First-principles data

## Sc₅Te₄(310) in I4/m, tetragonal, top layer Te, then Sc, Te and Sc
r²SCAN+rVV10 results
surface relaxation Δz of the outer Te atoms (relative to the slab center, outward positive): 0.07 angstrom

## YZnSi in P63/mmc
r²SCAN, with independent particles results
extinction coefficient k of the film at 365 nm: 1.98
film refractive index at 365 nm: 2.95

## InAlTe2 in Pnma
DFT (PBEsol) results
wavenumber of the lowest-lying optical phonon at the Brillouin zone centre (negative if imaginary): 19.91 1/cm
reflectance (589 nm): 50.27 %
refractive index n (λ = 589 nm): 3.453
optical constant k at λ = 589 nm: 2.819
refractive index n (λ = 193 nm): 1.004
optical constant k at λ = 193 nm: 2.353

## GeInN₂Zr₄ in P6̄m2, hexagonal
r2SCAN meta-GGA results
(ρλ)_max (worst transport axis): 31.2 ×10⁻¹⁶ Ω m²

## Ca₂O₆SbSc in P2₁/c, monoclinic, n-type conduction
r²SCAN + spin-orbit coupling results
(PF/τ)_max (300 K, abs(S) ≥ 100 μV/K): 9.0 ×10¹⁰ W/(m K² s)

## Zr6NiSe2 in P-62m
r2SCAN meta-GGA results
C11: 214 GPa
C12: 81.4 GPa
C13: 88.7 GPa
C33: 203 GPa
C44: 75.1 GPa

## BNi₂Rh in Cmcm, orthorhombic
r2SCAN meta-GGA results
occupation n_3d per Ni atom: 8.8
mean energy of the filled nickel 3d states measured from the Fermi level: -2.08 eV
occupation n_4d per Rh atom: 8.3
mean energy of the filled rhodium 4d states measured from the Fermi level: -3.02 eV
occupation n_2p per B atom: 2.6
mean energy of the filled boron 2p states measured from the Fermi level: -4.91 eV

## Cl₆CsK in P2/m, monoclinic
r²SCAN+rVV10 shifted to the HSE06 gap results
n∞: 1.96
electronic dielectric constant: 3.86
refractive index n (λ = 589 nm): 2.06
Δn (long-wavelength limit): 0.938
birefringence at a wavelength of 589 nm: 1.120
lowest photon energy with direct absorption coefficient α_dir ≥ 1 μm⁻¹: 3.74 eV

## Pb4ZnTe5 in C2/m
DFT-LDA results
computed band gap Eg: 0.00 eV

## Rb3P in P63/mmc
r²SCAN+rVV10 results
Vzz(P): 0.79 ×10²¹ V/m²
(Vxx − Vyy)/Vzz at the P site: 0.00

## O₃Pb₂ in P2₁/c, monoclinic
r²SCAN shifted to the HSE06 gap results
computed blueshift of the absorption onset from the bandgap: 0.22 eV
lowest photon energy with direct absorption coefficient α_dir ≥ 10 μm⁻¹: 2.91 eV
absorption coefficient at 589 nm from direct transitions: 0.00 per μm
ideal solar cell efficiency for a 0.5 μm thick absorber with direct absorption only: 16.0 %

## Ba₂O₆PbTi in Fm3̄m, cubic
MACE-MPA-0 (machine-learned potential) results
GH: 72.59 GPa
E_Hill: 183.8 GPa
elastic stiffness coefficient c11: 226.8 GPa
elastic stiffness coefficient c12: 83.00 GPa
elastic stiffness coefficient c44: 73.04 GPa
Voigt-Reuss-Hill Poisson ratio ν_VRH: 0.266

## AlNi₂Ti in Fm3̄m, cubic
r2SCAN meta-GGA results
L*: 75
colour parameter a*: -6
b* coordinate in CIELAB colour space: 3
C* value in CIELAB color space: 7

## K2HI2O6Cl in Pca21
r2SCAN meta-GGA results
splitting of the top two valence bands: 0.00 eV

## Cu₃O₄Sn in I4̄2m, tetragonal
r²SCAN+U results
net spin magnetisation including spin-orbit coupling: 1.00 μB per formula unit

## C12H14Cl2N2OS in P-1
r²SCAN+rVV10 results
C11: 17.2 GPa
C12: 11.4 GPa
C13: 9.0 GPa
C22: 17.3 GPa
C23: 7.3 GPa
C33: 17.1 GPa

## lead hafnate/Sr₀.₅Ca₀.₅Zr₀.₂₅Ti₀.₇₅O₃, strained to KTaO₃ (001)
a dielectric-dependent hybrid + spin-orbit coupling results
valence-band offset (first layer minus the second layer): 0.876 eV
computed Eg(first layer): 3.05 eV
computed Eg(second layer): 3.84 eV

## Ga4SbAs3 in P-43m
r²SCAN+rVV10 results
bulk modulus K: 69 GPa

## Zn₀.₂₅Mg₀.₇₅Al₂O₄ in Fd3̄m, cubic, configurationally random alloy
r2SCAN meta-GGA results
atomic volume: 9.4 Å^3/atom

## FeNi₁₂Pt₃ in P4/mmm, tetragonal
r²SCAN + spin-orbit coupling results
spin magnetization: 0.86 T

## KScC2O6 in R-3
vdW-DF2 results
atomic volume: 13.3 Å^3/atom

## BBe₆N₄O₄P in Pnma, orthorhombic
r²SCAN+rVV10 results
position of the hole polaron level relative to the valence band edge: 1.10 eV
STH binding energy: 0.15 eV

## Cs₂InScTe₄ in Fddd, orthorhombic
r²SCAN+rVV10 results
Sc quadrupolar coupling constant CQ (absolute value): 4.40 MHz
highest zero-field quadrupole resonance frequency of the Sc nuclei: 0.942 MHz
Vzz(In): -4.51 ×10²¹ V/m²
(Vxx − Vyy)/Vzz at the In site: 0.13
In quadrupolar coupling constant CQ (absolute value): 84.2 MHz
highest zero-field quadrupole resonance frequency of the In nuclei: 14.0 MHz

## AsBiY₂ in P6₃/mmc, hexagonal
HSE06 hybrid DFT results
computed band gap Eg: 0.00 eV